Computed values

- Y3Fe2Ir4 (space group P-1, no. 2): r²SCAN modulus of the Fe atomic spin moment with SO coupling 2.91 μ_B, total spin magnetization with SOC 0.14 μB per formula unit
- Rb2ReO2F4 (space group Cmc2_1, no. 36): r²SCAN modulus of the Re atomic spin moment with SO coupling 0.33 μ_B
- MnAg4Au4 (space group I4/mmm, no. 139): r²SCAN modulus of the Mn atomic spin moment with SO coupling 4.36 μ_B
- UWO5 (space group P222_1, no. 17): r2SCAN+U modulus of the U atomic spin moment with SO coupling 0.86 μ_B, modulus of the W atomic spin moment with SO coupling 0.31 μ_B, total spin magnetization with SOC 0.49 μB per formula unit
- NiPd5Pt2 (space group I4/mmm): r²SCAN modulus of the Ni atomic spin moment with SO coupling 1.24 μ_B, modulus of the Pd atomic spin moment with SO coupling 0.29 μ_B, modulus of the Pt atomic spin moment with SO coupling 0.21 μ_B, total spin magnetization with SOC 2.99 μB per formula unit
- Ba2YbCu3O7 (space group Pmmm, no. 47): r²SCAN modulus of the Yb atomic spin moment with SO coupling 0.81 μ_B
- Sr3Cu2O4I2 (space group I4/mmm, no. 139): r2SCAN+rVV10 modulus of the Cu atomic spin moment with SO coupling 0.48 μ_B
- Pu4PI5 (space group C2/m, no. 12): r2SCAN+rVV10 modulus of the Pu atomic spin moment with SO coupling 5.00 μ_B, total spin magnetization with SOC 23.32 μB per formula unit
- Th3CmO8 (space group R-3m, no. 166): r²SCAN abs(ms) on Cm (SOC) 5.67 μ_B, total spin magnetization with SOC 5.82 μB per formula unit
- CrAgAu6 (space group P4/mmm, no. 123): r²SCAN modulus of the Cr atomic spin moment with SO coupling 3.84 μ_B, total spin magnetization with SOC 4.39 μB per formula unit
- CsNpO2(CO3) (space group P6_3/mmc, no. 194): r²SCAN modulus of the Np atomic spin moment with SO coupling 1.49 μ_B